Computed values

SevenNet-l3i5+D3(BJ) (machine-learned potential) gives ordered LiTa0.5Nb0.5O3 (space group C2) a unit cell volume (20 atoms) of 237.9 Å³ and a volume per atom of 11.90 Å³.
TM predicts that MnSe (space group P6_3/mmc) (remark: not the ground state) has a unit cell volume (Z = 2) of 74.05 Å³.
r2SCAN meta-GGA predicts that K2Sn2O3 (space group C2/m) has a unit cell volume (Z = 4) of 588.0 Å³.
DFT (PBE) gives Tl2Li2SnS4 (space group Ibam) a unit cell volume (Z = 4) of 915.6 Å³.
r2SCAN meta-GGA gives L12 Ni3Al a unit cell volume (4 atoms) of 43.84 Å³.
DFT (PBEsol) gives MnFe4Co4Ni (space group P4mm) a unit cell volume (Z = 1) of 105.3 Å³ and a volume per atom of 10.53 Å³.
SevenNet-l3i5 (machine-learned potential) predicts that HfZr4C4O (space group I4/mmm) has a unit cell volume of 257.5 Å³, a number of atoms in the cell of 20 and a volume per atom of 12.87 Å³.
r2SCAN meta-GGA gives W3TeO12 (space group P1) a unit cell volume of 201.9 Å³ and a number of atoms in the cell of 16.
MS-PBEl predicts that Mg2PtAg (space group Pmmm) has a unit cell volume (Z = 1) of 67.22 Å³.
r2SCAN meta-GGA gives YCoSn (space group Pnma) a unit cell volume of 252.8 Å³ and a number of atoms in the cell of 12.
DFT (PBE) gives VTaO4 (space group P-4m2) a unit cell volume of 61.37 Å³ and a number of formula units Z of 1.
rVV10 gives Br3F (space group Cmc2_1) a unit cell volume of 435.1 Å³ and a number of formula units Z of 4.
r2SCAN meta-GGA gives LiNi2In (space group Fm-3m) a unit cell volume (16 atoms) of 211.5 Å³ and a volume per atom of 13.22 Å³.
r2SCAN+U+rVV10 gives K4MnCl6 (space group Im-3m) a unit cell volume of 678.9 Å³ and a number of formula units Z of 2.
r2SCAN meta-GGA predicts that filled skutterudite ThFe4P12 has a unit cell volume (Z = 2) of 471.2 Å³ and a volume per atom of 13.86 Å³.
r2SCAN+U gives Sr3Fe2TiO8 (space group P4/mmm) a unit cell volume of 177.2 Å³, a number of formula units Z of 1 and a volume per atom of 12.66 Å³.
HISS gives Ta4CoNi3Si4 (space group Pmm2) a unit cell volume (Z = 1) of 176.6 Å³ and a volume per atom of 14.72 Å³.
DFT (PBE) predicts that Cr5AgGa3 (space group P63/mcm) has a unit cell volume of 257.0 Å³, a number of formula units Z of 2 and a volume per atom of 14.28 Å³.
PET-OMat-S (machine-learned potential) gives La4Zn3Ga (space group R-3m) a unit cell volume (hexagonal axes) of 640.1 Å³ and a number of formula units Z of 3.
LC-ωPBE gives Mg3Zn3S4Te2 (space group P3m1) a unit cell volume (Z = 1) of 281.2 Å³.
r2SCAN meta-GGA predicts that In4Sb2S9 (space group P-3c1) has a unit cell volume of 704.1 Å³ and a number of formula units Z of 2.
optB88-vdW predicts that Mo4GaC2As (space group P-6m2) has a unit cell volume (Z = 1) of 108.7 Å³ and a volume per atom of 13.58 Å³.
SevenNet-0 (machine-learned potential) gives Ti3CoS6 (space group R-3) a unit cell volume (hexagonal axes) of 497.9 Å³ and a number of formula units Z of 3.
DFT (PBEsol) gives MgCdHgTe3 (space group P3m1) a unit cell volume (Z = 1) of 204.4 Å³.